Simulation summary

[r2SCAN] Y₂CoRuGa (Imm2, No. 44): product of resistivity and electron mean free path along the least favourable axis = 28.4 ×10⁻¹⁶ Ω m², degree of spin polarization of the current = 12 %
[r2SCAN] Ni4Cu2Al (P21/m): product of resistivity and electron mean free path along the least favourable axis = 15.3 ×10⁻¹⁶ Ω m²
[r2SCAN] ZrTaMnRu (P4mm, No. 99): product of resistivity and electron mean free path along the least favourable axis = 26.6 ×10⁻¹⁶ Ω m²
[r2SCAN] MoPd₈Pt₂ (P1̄, No. 2): product of resistivity and electron mean free path along the least favourable axis = 16.7 ×10⁻¹⁶ Ω m²
[r2SCAN] CaPdCd₂ (Pnma, No. 62): product of resistivity and electron mean free path along the least favourable axis = 19.6 ×10⁻¹⁶ Ω m²
[r2SCAN] MgNi₁₅Ge₄ (P4/mmm, No. 123): product of resistivity and electron mean free path along the least favourable axis = 46.7 ×10⁻¹⁶ Ω m², degree of spin polarization of the current = 25 %
[r2SCAN] TaRu₃Al₂ (P4/mmm, No. 123): product of resistivity and electron mean free path along the least favourable axis = 14.6 ×10⁻¹⁶ Ω m²
[r2SCAN] LaZn2Ge2 (I4/mmm): product of resistivity and electron mean free path along the least favourable axis = 20.3 ×10⁻¹⁶ Ω m²
[r2SCAN] MnFe3Ga2 (C2/c): product of resistivity and electron mean free path along the least favourable axis = 15.8 ×10⁻¹⁶ Ω m², degree of spin polarization of the current = 78 %
[r2SCAN] Zr₄AsN₃ (P6₃/mmc, No. 194): product of resistivity and electron mean free path along the least favourable axis = 33.5 ×10⁻¹⁶ Ω m²
[r2SCAN] AgGa₂ (I4/mcm, No. 140): product of resistivity and electron mean free path along the least favourable axis = 10.2 ×10⁻¹⁶ Ω m²
[r2SCAN] TiCu₃Ga (Cmcm, No. 63): product of resistivity and electron mean free path along the least favourable axis = 21.3 ×10⁻¹⁶ Ω m²